Computed values

At the r2SCAN meta-GGA level, CmSeCl [Pnma] shows an electron mass (along a) of 0.73 m_e, an electron mass (along b) of 0.76 m_e and an electron mass (along c) of 1.0 m_e. At the r2SCAN meta-GGA level, tetragonal BaZnAsF [P4/nmm, no. 129] shows an electron mass (in the ab plane) of 0.16 m_e and an electron mass (along c) of 2.9 m_e. At the r2SCAN+rVV10 level, monoclinic Li2In2GeSe6 [Cc, no. 9] shows an electron mass (at 5° from the normal to the bc plane) of 0.33 m_e and an electron mass (across that direction) of 0.36 m_e. At the r2SCAN meta-GGA level, trigonal FrCu3O2 [P-3m1, no. 164] shows an electron mass (in the ab plane) of 0.79 m_e and an electron mass (along c) of 4.5 m_e. At the r2SCAN meta-GGA level, tetragonal Na2CdOTe [P4/mmm, no. 123] shows an electron mass (in the ab plane) of 0.17 m_e and an electron mass (along c) of 0.21 m_e. According to r2SCAN meta-GGA, monoclinic AgPtF6 [C2/m, no. 12] has an electron mass (along c) of 2.9 m_e and an electron mass (along b) of 9.8 m_e. At the r2SCAN+U level, monoclinic NaMo2O2(PO4)(P2O7) [P2_1/c, no. 14] shows an electron mass (along a) of 2.1 m_e and an electron mass (normal to the ab plane) of 26 m_e. According to r2SCAN+rVV10, triclinic C11H8Br2 [P-1, no. 2] has an electron mass (at 7° from [101]) of 0.64 m_e, an electron mass (at 18° from [10−1]) of 5.3 m_e and an electron mass (at 12° from the normal to the ac plane) of 9.0 m_e. At the r2SCAN+U level, rhombohedral NaNi2RuO6 [R3, no. 146] shows an electron mass (in the ab plane) of 3.9 m_e and an electron mass (along c) of 5.9 m_e. According to r2SCAN+U+rVV10, orthorhombic Ca2MnCl6 [Pnnm, no. 58] has an electron mass (along b) of 2.4 m_e, an electron mass (along c) of 3.1 m_e and an electron mass (along a) of 6.6 m_e. According to r2SCAN meta-GGA, monoclinic AgVS2 [C2/m, no. 12] has an electron mass (along a) of 2.6 m_e, an electron mass (along b) of 3.8 m_e and an electron mass (normal to the ab plane) of 36 m_e. According to r2SCAN meta-GGA, tetragonal NaLi2USe4 [I4/mmm, no. 139] has an electron mass (in the ab plane) of 2.7 m_e and an electron mass (along c) of 30 m_e. At the r2SCAN meta-GGA level, monoclinic Hf2Ir2BiSb [Pm, no. 6] shows an electron mass (along b) of 0.11 m_e and an electron mass (across that direction) of 0.12 m_e. At the r2SCAN+rVV10 level, orthorhombic K2PdPo2 [Immm, no. 71] shows an electron mass (along b) of 0.21 m_e, an electron mass (along a) of 0.23 m_e and an electron mass (along c) of 8.0 m_e. At the r2SCAN+rVV10 level, tetragonal Rb4ICl3 [I4/mmm, no. 139] shows an electron mass (in the ab plane) of 0.41 m_e and an electron mass (along c) of 0.42 m_e. At the r2SCAN+rVV10 level, tetragonal Rb4RhSbCl12 [P4/mmm, no. 123] shows an electron mass (in the ab plane) of 0.94 m_e and an electron mass (along c) of 1.6 m_e. At the r2SCAN meta-GGA level, Zr2ON2 [P1] shows an electron mass (at 5° from [101]) of 0.67 m_e, an electron mass (at 16° from [011]) of 0.75 m_e and an electron mass (at 13° from [11−1]) of 0.84 m_e. According to r2SCAN+rVV10, AgHBr [Fmmm] has an electron mass (along b) of 0.83 m_e, an electron mass (along a) of 0.99 m_e and an electron mass (along c) of 1.1 m_e. At the r2SCAN+U level, monoclinic Ge2VO6 [P2_1/c, no. 14] shows an electron mass (along b) of 2.6 m_e, an electron mass (along c) of 5.0 m_e and an electron mass (normal to the bc plane) of 11 m_e. At the r2SCAN+rVV10 level, Al5Sb3Po3 [Pmm2] shows an electron mass (along a) of 0.13 m_e, an electron mass (along c) of 0.21 m_e and an electron mass (along b) of 0.34 m_e. At the r2SCAN+rVV10 level, monoclinic C6H2Cl4 [P2_1/c, no. 14] shows an electron mass (at 27° from [10−1]) of 2.3 m_e, an electron mass (along b) of 3.3 m_e and an electron mass (at 21° from [101]) of 4.3 m_e. At the r2SCAN meta-GGA level, Rb2SrV4O12 [P4/nbm] shows an electron mass (in the ab plane) of 4.1 m_e and an electron mass (along c) of 7.0 m_e. At the r2SCAN meta-GGA level, RbNpN2 [C2/m] shows an electron mass (at 5° from [101]) of 1.1 m_e, an electron mass (at 3° from [10−1]) of 2.2 m_e and an electron mass (along b) of 2.7 m_e. At the r2SCAN+rVV10 level, monoclinic LiTeO2Cl [P2_1/m, no. 11] shows an electron mass (along b) of 0.48 m_e, an electron mass (at 5° from [10−1]) of 1.5 m_e and an electron mass (at 4° from [101]) of 3.0 m_e.